Task: estimate the DFT-HSE06 result for Ti4PdHg (space group P4/mmm, #123).
Answer: ΔH_f -0.33 eV per atom

Q: What does DFT-r2SCAN give for SrRh4B4 (space group P42/n, #86)?
A: The imaginary part of the interband dielectric function at 3 eV is 14 and the imaginary part of the interband dielectric function at 5 eV is 7.7.

Task: estimate the DFT-r2SCAN result for CaLaNi4 (space group F-43m, #216).
Answer: average volume of calcium atoms by Bader partitioning 12.1 Å3, average volume of lanthanum atoms by Bader partitioning 20.1 Å3 and average volume of nickel atoms by Bader partitioning 15.3 Å3

Q: What does DFT-r2SCAN give for NaLi2PO4 (space group Pnma)?
A: The α_e is 2.99, the stabilisation energy of the electron polaron is 202 meV, the electron polaron mass is 1.1 mₑ and the average ħω_LO is 65 meV.

Task: estimate the DFT-r2SCAN result for Y4PdPt2 (space group R-3m, #166).
Answer: resistivity–mean free path product along the worst axis 15.9 ×10⁻¹⁶ Ω m²

Q: What does DFT-r2SCAN give for Ti8SiC3 (space group R-3m, #166) ((10-10)-plane biaxial strain: +2.4%)?
A: The c lattice constant is 16.52 Å, the mass density is 4.026 g cm⁻³, the mean NN distance is 2.134 Å, the minimum first-shell coordination distance d_min of C is 2.090 Å, the longest center-to-vertex distance in the C coordination polyhedron is 2.175 Å and the strain perpendicular to the (10-10) plane is -1.292 %.

Task: estimate the r2SCAN+rVV10 result for cubic antiperovskite Sr3BiN(110)/tetragonal HgCdTe2(112) [zincblende (110)].
Answer: ideal work of separation (W_sep) 0.75 J/m^2 and shortest film–substrate distance 2.07 Å

Q: What does r2SCAN+U give for mullite-type GdMn2O5?
A: The T_CW is 9.8 K.

Q: What does PBEsol+U give for Sr4IrO6 (space group R-3c, #167)?
A: The static relative permittivity is 16.9.

Q: What does DFT-r2SCAN give for Y4CoIn3 (space group P4/mmm, #123)?
A: The magnetization M is 0.08 μ_B/atom.

Q: What does r2SCAN+rVV10 give for a (10-11)-oriented surface of RbGdSe2 (space group R-3m, #166) (terminated by a half layer of Rb over Se)?
A: The outward relaxation of surface Rb atoms relative to the slab center is 0.17 Å.

Q: What does DFT-r2SCAN give for ScAsS (space group P3m1, #156)?
A: The bulk modulus is 39 GPa.

Task: estimate the DFT-HSE06 result for Y3NbO7 (space group C2221).
Answer: theoretical lowest direct bandgap 4.66 eV and theoretical E_g (with SOC) 4.41 eV

Task: estimate the r2SCAN+rVV10 result for GaSe on MoSi2N4.
Answer: interface binding energy 15.92 meV/Å², interlayer distance 3.428 Å and interface dipole (ID) 0.106 eV

Q: What does DFT-HSE06 give for the 2p3/2 core orbital of copper in YCuSi (space group P63/mmc, #194)?
A: The Fermi-level-referenced binding energy (BE) is 931.01 eV.

Q: What does DFT-r2SCAN give for ZnCrN2 (space group I-42d, #122)?
A: The principal EFG component V_zz at the Zn site is 1.22 ×10²¹ V/m², the asymmetry parameter of the electric field gradient at Zn is 0.00, the unsigned quadrupole coupling constant (QCC) of Zn is 3.60 MHz, the highest pure quadrupole resonance frequency of zinc is 1.08 MHz, the principal EFG component V_zz at the Cr site is -2.06 ×10²¹ V/m² and the asymmetry parameter of the electric field gradient at Cr is 0.00.

Q: What does DFT-r2SCAN give for Np2Tc3Ge4 (space group P21/c, #14)?
A: The volume per atom is 17.9 A^3/atom.

Task: estimate the DFT-PBEsol result for BaBi2Al2O7 (space group R32, #155) ((0001)-plane biaxial strain: +0.75%).
Answer: volume per atom 17.7 A^3/atom

Task: estimate the DFT-HSE06 result for CsPuCl5 (space group C2/c, #15).
Answer: theoretical lowest direct bandgap 2.52 eV

Task: estimate the DFT-r2SCAN result for Li4CdN2 (space group C2/m, #12) ((0001)-plane biaxial strain: -2.4%).
Answer: E_onset (α = 10 μm⁻¹) 2.184 eV, reflectance at 589 nm 29.61 %, index of refraction n for 589 nm light 3.352, index of refraction n for 193 nm light 1.412 and imaginary part of the refractive index at 193 nm 1.180

Q: What does DFT-r2SCAN give for Zr2FeAs (space group P21/m, #11)?
A: The principal EFG component V_zz at the Fe site is 4.27 ×10²¹ V/m², the asymmetry parameter of the electric field gradient at Fe is 0.64, the principal EFG component V_zz at the As site is -1.25 ×10²¹ V/m², the asymmetry parameter of the electric field gradient at As is 0.88, the unsigned quadrupole coupling constant (QCC) of As is 9.43 MHz and the highest pure quadrupole resonance frequency of arsenic is 5.29 MHz.

Task: estimate the DFT-r2SCAN result for Bi2ScRhO6 (space group P21/c, #14).
Answer: principal EFG component V_zz at the Bi site -12.5 ×10²¹ V/m², asymmetry parameter of the electric field gradient at Bi 0.58, unsigned quadrupole coupling constant (QCC) of Bi 127 MHz, highest pure quadrupole resonance frequency of bismuth 20.6 MHz, principal EFG component V_zz at the Sc site 0.97 ×10²¹ V/m² and asymmetry parameter of the electric field gradient at Sc 0.93

Q: What does DFT-r2SCAN give for Ag2Al2GeO6 (space group C2/m)?
A: The second-order elastic constant C46 is -1.0 GPa.

Q: What does DFT-r2SCAN give for BaCaLa2Ru (space group P4/mmm, #123)?
A: The modulus of elasticity in shear is 17.1 GPa, the Young modulus is 43.8 GPa, the Poisson's ratio is 0.28, the mass density is 4.95 g cm⁻³, the incompressibility K is 32.3 GPa and the elastic anisotropy (universal index) is 0.36.

Q: What does r2SCAN+rVV10 shifted to the HSE06 gap give for thallous triiodide (TlI3) (space group Pnma, #62)?
A: The theoretical E_onset − E_g is 0.12 eV, the energy at which direct absorption first reaches 10 per micrometre is 2.58 eV, the direct-transition absorption coefficient α(589 nm) is 0.00 per μm and the photovoltaic efficiency limit of a 0.5 μm film from direct optical transitions is 15.2 %.

Task: estimate the PET-MAD-S 1.6+D3(BJ) (machine-learned potential) result for Rb4ClBr3 (space group Pm-3m) (-1.2% uniaxial strain along [110]).
Answer: volume per atom 39.1 A^3/atom

Q: What does r2SCAN+U give for La4MnSi3O13 (space group P63, #173) (temp. 300 K)?
A: The cutoff frequency for 50% of the phonon heat transport in 100 nm grains is 55 cm-1 and the cutoff frequency for 90% of the phonon heat transport in 100 nm grains is 198 cm-1.

Q: What does r2SCAN+rVV10 give for C15H13MnNO5 (space group P-1)?
A: The second-order elastic constant C24 is 9.5 GPa, the second-order elastic constant C25 is 2.3 GPa, the second-order elastic constant C26 is -2.5 GPa, the second-order elastic constant C34 is 10.9 GPa, the second-order elastic constant C35 is 8.0 GPa and the second-order elastic constant C36 is -6.8 GPa.

Task: estimate the DFT-r2SCAN result for Hf2Pd (space group I4/mmm) (no spin).
Answer: modulus of elasticity in shear 57.6 GPa and Young modulus 152 GPa

Task: estimate the SevenNet-l3i5+D3(BJ) (machine-learned potential) result for BaCaSbF (space group P4/nmm, #129) (remark: doubtful: it relaxed to a cell whose proportions differ from the given one's by over 8%).
Answer: bulk modulus 36 GPa

Q: What does DFT-r2SCAN give for Zr4V3CrGe4 (space group C2/m, #12)?
A: The minimum first-shell coordination distance d_min of Ge is 2.593 Å and the longest center-to-vertex distance in the Ge coordination polyhedron is 2.860 Å.

Task: estimate the DFT-r2SCAN result for LaO2 (space group P-1) (at 300 K).
Answer: size of cubic forces relative to harmonic forces in per cent for classical thermal motion 18